DFT results

Within r2SCAN with HSE06 band edges, F_Se in monoclinic LiAsSe2 in Cc, #9 (site 4a at 0.01 0.26 0.52, in the growth that favours it most) is found to have a formation energy with Fermi level at valence band top (charge +1) of 0.95 eV and a formation energy with Fermi level at valence band top (charge 0) of 2.21 eV.
orthorhombic Gd5Y3O12 (gadolinium yttrium oxide) in I2_12_12_1, #24 was studied in DFT-r2SCAN (remark: the magnetic order is undecided), where its largest atomic moment equals 6.85 μB, its magnetisation equals 0.26 T and its lead of parallel spins over the best other order equals -4 meV per magnetic atom.
trigonal FeGaRuO6 (iron gallium ruthenium oxide) in P-31c, #163 was studied in r2SCAN+U, where its mean Bader charge (Fe) equals 1.99 e, its mean Bader charge (Ga) equals 2.02 e, its mean Bader charge (Ru) equals 2.24 e and its mean Bader charge (O) equals -1.04 e.
antiperovskite ZnMn3N in Pm-3m, #221 was studied in DFT-r2SCAN, where its largest spin moment within a sphere equals 3.02 μB. Experiment gives it an ordered moment of 1 μB (cubic, for Mn, 4.2 K, Mn II site).
orthorhombic CaAg2SnSe4 (calcium silver tin selenide) in Imma, #74 was studied in DFT-r2SCAN, where its plasma frequency equals 2.26 eV, its rms Fermi velocity equals 3.33 ×10⁵ m/s, its resistivity times mean free path equals 38.3 ×10⁻¹⁶ Ω m², its lowest plasma frequency equals 1.94 eV, its highest plasma frequency equals 2.50 eV and its resistivity times mean free path along best axis equals 28.8 ×10⁻¹⁶ Ω m².
Within GW (G₀W₀@r2SCAN), trigonal TeAsI in P3m1, #156 is found to have a calculated band gap of 1.50 eV.
Within r2SCAN+rVV10, triclinic C18H15Cl3CoN2 in P-1, #2 is found to have an electrons per atom (filled shells, C 2p) of 2.7, a band centre from the valence band top (filled shells, C 2p) of -5.58 eV, an electrons per atom (filled shells, Cl 3p) of 5.6 and a band centre from the valence band top (filled shells, Cl 3p) of -2.43 eV.
Within DFT-r2SCAN, BaCaTaN3 in P21/c is found to have a shear modulus of 36 GPa and a Young's modulus of 94 GPa.
The (100) facet of tetragonal MgAl2Te4 (magnesium aluminum telluride) in I-4, #82 was studied in r2SCAN+rVV10, where its surface ionization energy equals 5.65 eV.
Within DFT-HSE06, orthorhombic Al4Se4TeS in Pmm2, #25 is found to have a calculated smallest direct gap of 3.373 eV.
Within DFT-r2SCAN, CaNiCu11 in C2/m is found to have an elastic constant (C11) of 213 GPa, an elastic constant (C12) of 92.5 GPa, an elastic constant (C13) of 91.3 GPa, an elastic constant (C22) of 180 GPa, an elastic constant (C23) of 112 GPa and an elastic constant (C33) of 173 GPa.
Within DFT-r2SCAN, cubic Rb2NdPuO6 (rubidium neodymium plutonium oxide) in Fm-3m, #225 is found to have a net moment without 4f moments of 0.00 μB per formula unit.